According to r2SCAN+D3(BJ), C24H15NF6O8S8 in P-1 (remark: doubtful: the cell isn't fully relaxed) has a unit-cell volume (62 atoms) of 644.8 Å³.

At the PBEsol level, CaY2Au2AgIn3 in Ima2 shows a unit-cell volume (Z = 4) of 807.7 Å³.

At the PBE+U level, Cs6TiVO7 in Pc shows a unit-cell volume (Z = 2) of 752.1 Å³.

According to PBE, luzonite AlGa3As4 in P-43m has a unit-cell volume (8 atoms) of 191.0 Å³ and a volume per atom of 23.88 Å³.

According to PBEsol, LuYO4 in Cm has a volume of the conventional unit cell (12 atoms) of 147.6 Å³.

According to PBEsol, ReO3-type uranium(VI) oxide has a unit cell volume of 70.34 Å³ and a number of atoms in the cell of 4.

At the r2SCAN level, InSnO2 in I4/mmm shows a volume of the unit cell (Z = 4) of 290.4 Å³.

At the r2SCAN level, Mn2Hg2STe3 in R3m shows a unit cell volume (hexagonal axes) of 748.9 Å³, a number of formula units Z of 3 and a volume per atom of 31.20 Å³.

According to r2SCAN, Na2Mg(SO4)2·4H2O in P21/c has a cell volume V (50 atoms) of 490.0 Å³.

According to MACE-MPA-0+D3(BJ) (machine-learned potential), Cd3MnS3Se in Amm2 has a conventional cell volume (Z = 2) of 400.2 Å³.

According to MACE-MPA-0 (machine-learned potential), CaZnOS in P63mc has a volume of the conventional unit cell of 141.5 Å³ and a number of formula units Z of 2.

At the PBEsol level, Hf2ZnC in P63/mmc shows a unit cell volume of 127.6 Å³ and a number of formula units Z of 2.

According to MACE-MPA-0 (machine-learned potential), CaZn2 in P6/mmm has a cell volume V of 66.20 Å³ and a number of atoms in the cell of 3.

According to r2SCAN+rVV10, chromium diselenide (CrSe2) in P63/mmc has a unit cell volume of 121.9 Å³ and a number of formula units Z of 2.

According to PW91, cubic cadmium sulphide in F-43m has a unit-cell volume (Z = 4) of 206.4 Å³.

According to r2SCAN, KIn2NbS4 in I-42m has a cell volume V of 447.5 Å³, a number of formula units Z of 2 and a volume per atom of 27.97 Å³.

According to r2SCAN, Cd3In in Pm-3m has a unit cell volume of 91.28 Å³ and a number of formula units Z of 1.

According to PBEsol, SiC3 in P-4m2 has a unit cell volume of 31.79 Å³ and a number of atoms in the cell of 4.

According to r2SCAN, W4GeC2As in P-6m2 has a volume of the unit cell (8 atoms) of 107.4 Å³.

According to optB88-vdW, Ti2NbCN2 in Imm2 has a unit cell volume of 123.3 Å³ and a number of atoms in the cell of 12.

At the TM level, In2CF2 in P-3m1 shows a volume of the conventional unit cell (5 atoms) of 65.24 Å³ and a volume per atom of 13.05 Å³.

At the r2SCAN level, La2NiIr in Amm2 shows a cell volume V of 187.2 Å³, a number of atoms in the cell of 8 and a volume per atom of 23.40 Å³.

At the r2SCAN level, InTaF6 in Fm-3m shows a unit cell volume of 821.8 Å³, a number of formula units Z of 4 and a volume per atom of 25.68 Å³.

According to r2SCAN+rVV10, Hf2Zr2SSe7 in P3m1 has a unit cell volume of 300.7 Å³ and a number of formula units Z of 1.